First-principles data

When Li$_{2}$KBO$_{3}$ (space group #62) is calculated with DFT-r2SCAN, the occupation n_3p per K atom is 6.0, the occupied K 3p band center relative to the valence band maximum is -12.26 eV, the occupation n_2p per B atom is 1.1, the occupied B 2p band center relative to the valence band maximum is -3.69 eV, the occupation n_2p per O atom is 5.2 and the occupied O 2p band center relative to the valence band maximum is -2.06 eV. When La2Rh4Bi3 (space group Cmce) is calculated with DFT-r2SCAN, the occupation n_5d per La atom is 2.1, the lanthanum 5d band centre (filled states only, Fermi level at zero) is -2.75 eV, the occupation n_4f per La atom is 0.2, the lanthanum 4f band centre (filled states only, Fermi level at zero) is -1.95 eV, the occupation n_4d per Rh atom is 8.5 and the rhodium 4d band centre (filled states only, Fermi level at zero) is -2.39 eV. We ran DFT-r2SCAN on AlZrIr$_{2}$ (space group #123) and found that its occupation n_5d per Ir atom is 8.1, its iridium 5d band centre (filled states only, Fermi level at zero) is -3.14 eV, its occupation n_4d per Zr atom is 3.0, its zirconium 4d band centre (filled states only, Fermi level at zero) is -2.93 eV, its occupation n_3p per Al atom is 2.2 and its aluminum 3p band centre (filled states only, Fermi level at zero) is -4.56 eV. When Zn$_{3}$Pt$_{2}$Ca$_{3}$ (space group #62) is calculated with DFT-r2SCAN, the occupation n_5d per Pt atom is 9.5, the platinum 5d band centre (filled states only, Fermi level at zero) is -3.21 eV, the occupation n_3d per Zn atom is 10 and the zinc 3d band centre (filled states only, Fermi level at zero) is -7.31 eV. We ran DFT-r2SCAN on RhZn$_{3}$Tl$_{2}$F$_{12}$ (space group #12) and found that its occupation n_4d per Rh atom is 6.6, its occupied Rh 4d band center relative to the valence band maximum is -3.52 eV, its occupation n_2p per F atom is 5.7 and its occupied F 2p band center relative to the valence band maximum is -3.59 eV. When Au$_{2}$IrY$_{3}$ (space group #123) is calculated with DFT-r2SCAN, the occupation n_4d per Y atom is 2.1, the yttrium 4d band centre (filled states only, Fermi level at zero) is -2.71 eV, the occupation n_5d per Ir atom is 8.1, the iridium 5d band centre (filled states only, Fermi level at zero) is -2.47 eV, the occupation n_5d per Au atom is 9.6 and the gold 5d band centre (filled states only, Fermi level at zero) is -5.15 eV. When Hf2MnFe (space group Fm-3m) is calculated with DFT-r2SCAN, the occupation n_5d per Hf atom is 3.2, the hafnium 5d band centre (filled states only, Fermi level at zero) is -2.15 eV, the occupation n_3d per Mn atom is 5.6, the manganese 3d band centre (filled states only, Fermi level at zero) is -2.78 eV, the occupation n_3d per Fe atom is 6.8 and the iron 3d band centre (filled states only, Fermi level at zero) is -2.01 eV. We ran r²SCAN+rVV10 on Cs4CeY3Se8 (space group R-3m) and found that its occupation n_4p per Se atom is 4.9 and its occupied Se 4p band center relative to the valence band maximum is -2.84 eV. When Al$_{3}$IrNi$_{2}$Zr$_{3}$ (space group #189) is calculated with DFT-r2SCAN, the occupation n_3p per Al atom is 2.4 and the aluminum 3p band centre (filled states only, Fermi level at zero) is -3.00 eV. We ran DFT-r2SCAN on AlZn$_{6}$Pd$_{2}$ (space group #12) and found that its occupation n_4d per Pd atom is 9.5, its palladium 4d band centre (filled states only, Fermi level at zero) is -3.57 eV, its occupation n_3d per Zn atom is 10, its zinc 3d band centre (filled states only, Fermi level at zero) is -7.79 eV, its occupation n_3p per Al atom is 2.7 and its aluminum 3p band centre (filled states only, Fermi level at zero) is -4.04 eV. When β-chromium(III) phosphate is calculated with r²SCAN+U, the occupation n_3d per Cr atom is 4.0, the occupied Cr 3d band center relative to the valence band maximum is -2.52 eV, the occupation n_3p per P atom is 1.0, the occupied P 3p band center relative to the valence band maximum is -5.97 eV, the occupation n_2p per O atom is 5.0 and the occupied O 2p band center relative to the valence band maximum is -3.79 eV. We ran DFT-r2SCAN on Gd$_{2}$Ge$_{2}$O$_{7}$ (gadolinium pyrogermanate) (space group #2) and found that its occupation n_4p per Ge atom is 1.0, its occupied Ge 4p band center relative to the valence band maximum is -3.95 eV, its occupation n_2p per O atom is 5.0 and its occupied O 2p band center relative to the valence band maximum is -2.24 eV. We ran DFT-r2SCAN on CaMn4Se8 (space group R-3m) and found that its occupation n_3d per Mn atom is 5.3, its manganese 3d band centre (filled states only, Fermi level at zero) is -3.64 eV, its occupation n_4p per Se atom is 4.7 and its selenium 4p band centre (filled states only, Fermi level at zero) is -3.09 eV. We ran DFT-r2SCAN on Ga$_{2}$CoLa$_{2}$ (space group #12) and found that its occupation n_5d per La atom is 2.3, its lanthanum 5d band centre (filled states only, Fermi level at zero) is -1.85 eV, its occupation n_4f per La atom is 0.2, its lanthanum 4f band centre (filled states only, Fermi level at zero) is -1.21 eV, its occupation n_3d per Co atom is 7.7 and its cobalt 3d band centre (filled states only, Fermi level at zero) is -2.10 eV. When SbCl5 (space group P63/mmc) is calculated with r²SCAN+rVV10, the occupation n_5s per Sb atom is 1.3, the occupied Sb 5s band center relative to the valence band maximum is -10.30 eV, the occupation n_5p per Sb atom is 2.1, the occupation n_3p per Cl atom is 5.3 and the occupied Cl 3p band center relative to the valence band maximum is -1.41 eV. When C$_{9}$H$_{12}$Cl$_{2}$N$_{4}$ (space group #2) is calculated with r²SCAN+rVV10, the occupation n_2p per C atom is 2.7, the occupied C 2p band center relative to the valence band maximum is -5.28 eV, the occupation n_1s per H atom is 0.6, the occupied H 1s band center relative to the valence band maximum is -5.91 eV, the occupation n_2p per N atom is 3.7 and the occupied N 2p band center relative to the valence band maximum is -4.75 eV. We ran DFT-r2SCAN on CaLaAgSi3 (space group Fmmm) and found that its occupation n_3p per Si atom is 3.2 and its silicon 3p band centre (filled states only, Fermi level at zero) is -3.15 eV. We ran DFT-r2SCAN on Zn$_{4}$Ni$_{15}$Co (space group #123) and found that its occupation n_3d per Co atom is 7.7, its cobalt 3d band centre (filled states only, Fermi level at zero) is -3.34 eV, its occupation n_3d per Ni atom is 8.9, its nickel 3d band centre (filled states only, Fermi level at zero) is -2.01 eV, its occupation n_3d per Zn atom is 10 and its zinc 3d band centre (filled states only, Fermi level at zero) is -7.29 eV. We ran DFT-r2SCAN on Ba$_{4}$Y$_{2}$Cu$_{6}$O$_{13}$ (YBCO6.5) (space group #47) and found that its occupation n_5p per Ba atom is 5.9, its barium 5p band centre (filled states only, Fermi level at zero) is -11.36 eV, its occupation n_4d per Y atom is 1.2, its yttrium 4d band centre (filled states only, Fermi level at zero) is -3.76 eV, its occupation n_3d per Cu atom is 9.3 and its copper 3d band centre (filled states only, Fermi level at zero) is -2.61 eV. We ran DFT-r2SCAN on In$_{3}$Au$_{2}$IrZr$_{2}$Hf (space group #38) and found that its occupation n_5d per Au atom is 9.4, its gold 5d band centre (filled states only, Fermi level at zero) is -5.38 eV, its occupation n_5s per In atom is 1.1, its indium 5s band centre (filled states only, Fermi level at zero) is -6.39 eV, its occupation n_5p per In atom is 2.5 and its indium 5p band centre (filled states only, Fermi level at zero) is -3.14 eV. When Sc5Sn3Si (space group P63/mcm) is calculated with DFT-r2SCAN, the occupation n_3p per Si atom is 3.0 and the silicon 3p band centre (filled states only, Fermi level at zero) is -2.43 eV. We ran DFT-r2SCAN on GaNiFeV (space group #119) and found that its occupation n_4s per Ga atom is 1.2, its gallium 4s band centre (filled states only, Fermi level at zero) is -7.95 eV, its occupation n_4p per Ga atom is 2.8 and its gallium 4p band centre (filled states only, Fermi level at zero) is -3.86 eV. When C28H24O4S4 (space group P-1) is calculated with r²SCAN+rVV10, the occupation n_2p per C atom is 2.8, the occupied C 2p band center relative to the valence band maximum is -5.24 eV, the occupation n_1s per H atom is 0.7, the occupied H 1s band center relative to the valence band maximum is -6.03 eV, the occupation n_2p per O atom is 4.5 and the occupied O 2p band center relative to the valence band maximum is -5.18 eV. When Co$_{2}$Sr$_{2}$O$_{5}$ (space group #1) is calculated with r²SCAN+U, the occupation n_3d per Co atom is 6.9, the occupied Co 3d band center relative to the valence band maximum is -4.35 eV, the occupation n_2p per O atom is 5.2 and the occupied O 2p band center relative to the valence band maximum is -2.50 eV. We ran DFT-r2SCAN on RhPtIn (space group P63/mmc) and found that its occupation n_5p per In atom is 2.0 and its indium 5p band centre (filled states only, Fermi level at zero) is -4.06 eV. When Rh$_{2}$Ni$_{6}$V (space group #12) is calculated with DFT-r2SCAN, the occupation n_3d per V atom is 3.9, the vanadium 3d band centre (filled states only, Fermi level at zero) is -2.61 eV, the occupation n_3d per Ni atom is 8.8, the nickel 3d band centre (filled states only, Fermi level at zero) is -2.25 eV, the occupation n_4d per Rh atom is 8.3 and the rhodium 4d band centre (filled states only, Fermi level at zero) is -3.32 eV. When SnV$_{6}$Ge (space group #38) is calculated with DFT-r2SCAN, the occupation n_4s per Ge atom is 1.4, the germanium 4s band centre (filled states only, Fermi level at zero) is -9.53 eV, the occupation n_4p per Ge atom is 3.3 and the germanium 4p band centre (filled states only, Fermi level at zero) is -3.60 eV. When Hf2PtAu6 (space group C2/m) is calculated with DFT-r2SCAN, the occupation n_5d per Hf atom is 3.0, the hafnium 5d band centre (filled states only, Fermi level at zero) is -3.64 eV, the occupation n_5d per Pt atom is 9.0, the platinum 5d band centre (filled states only, Fermi level at zero) is -3.93 eV, the occupation n_5d per Au atom is 9.6 and the gold 5d band centre (filled states only, Fermi level at zero) is -5.10 eV. When MnSbS$_{2}$Cl (space group #62) is calculated with r²SCAN+rVV10, the occupation n_3d per Mn atom is 5.3, the occupied Mn 3d band center relative to the valence band maximum is -2.60 eV, the occupation n_5s per Sb atom is 1.9, the occupied Sb 5s band center relative to the valence band maximum is -8.27 eV, the occupation n_5p per Sb atom is 2.3 and the occupation n_3p per S atom is 4.7. We ran DFT-r2SCAN on Sn$_{3}$PtLa$_{4}$ (space group #25) and found that its occupation n_5d per La atom is 2.1, its lanthanum 5d band centre (filled states only, Fermi level at zero) is -1.77 eV, its occupation n_4f per La atom is 0.1, its lanthanum 4f band centre (filled states only, Fermi level at zero) is -1.47 eV, its occupation n_5d per Pt atom is 9.0 and its platinum 5d band centre (filled states only, Fermi level at zero) is -3.02 eV. We ran DFT-r2SCAN on Cu$_{2}$CeLaO$_{2}$Te$_{2}$ (space group #99) and found that its occupation n_5s per Te atom is 1.7, its occupied Te 5s band center relative to the valence band maximum is -12.27 eV, its occupation n_5p per Te atom is 4.7 and its occupied Te 5p band center relative to the valence band maximum is -3.82 eV. When La2PdPtZn4 (space group Amm2) is calculated with DFT-r2SCAN, the occupation n_5d per La atom is 2.7, the lanthanum 5d band centre (filled states only, Fermi level at zero) is -2.55 eV, the occupation n_4f per La atom is 0.2, the lanthanum 4f band centre (filled states only, Fermi level at zero) is -1.86 eV, the occupation n_4d per Pd atom is 9.4 and the palladium 4d band centre (filled states only, Fermi level at zero) is -3.45 eV.